DFT results

| Formula | Space group | Functional | Result |
|---|---|---|---|
| CoAl (cobalt monoaluminide) | C2/m | PET-OMat-S (machine-learned potential) | unit cell volume 145.5 Å³; number of atoms in the cell 12 |
| GdAs (gadolinium monoarsenide) | Fm3̄m | B3LYP | unit cell volume (Z = 4) 212.2 Å³ |
| Sn3Ge4Si | I-42m | r2SCAN+rVV10 | unit cell volume 421.3 Å³; number of formula units Z 2 |
| Ag₂CaGeS₂Se₂ | C2 | DFT-r2SCAN | unit cell volume (Z = 2) 377.4 Å³; volume per atom 23.59 Å³ |
| 413 MAX phase AlTi₄N₃ | - | CHGNet 0.3.0 (machine-learned potential) | volume of the unit cell (Z = 2) 183.1 Å³; volume per atom 11.44 Å³ |
| In₂Al₃AsBi₄ | R3m | DFT-PBEsol | cell volume (hexagonal axes, 30 atoms) 968.7 Å³ |
| Si₅CGe₄ | Imm2 | PET-OMat-S (machine-learned potential) | unit cell volume 381.0 Å³; number of atoms in the cell 20 |
| HfZrO₄ (hafnium zirconate) | R3̄m | LAK | volume of the conventional unit cell (hexagonal axes) 199.3 Å³; number of atoms in the cell 18; volume per atom 11.07 Å³ |
| LiBGeSe₄ | I4̄ | r2SCAN+D3(BJ) | volume of the conventional unit cell (14 atoms) 309.1 Å³ |
| olivine-type calcium thiosilicate | - | DFT-r2SCAN | unit-cell volume (28 atoms) 691.9 Å³; volume per atom 24.71 Å³ |
| ZrSe | P4/nmm | r2SCAN+D3(BJ) | cell volume 80.85 Å³; number of formula units Z 2; volume per atom 20.21 Å³ |
| Ti₂ScN₃ | P3̄m1 | DFT-r2SCAN | volume of the unit cell 60.12 Å³; number of formula units Z 1 |
| vacancy-ordered double perovskite rubidium hexachlorostannate(IV) | - | DFT-r2SCAN | unit cell volume (Z = 4) 1047 Å³ |
| Mg₆O₇ | P3̄m1 | DFT-r2SCAN | unit cell volume 122.3 Å³; number of formula units Z 1 |
| InAlAg₂Se₄ | C2 | DFT-r2SCAN | unit cell volume (16 atoms) 420.5 Å³ |
| GeIn₂S₂Te₂ | R3m | rev-vdW-DF2 | unit cell volume (hexagonal axes) 539.2 Å³; number of formula units Z 3 |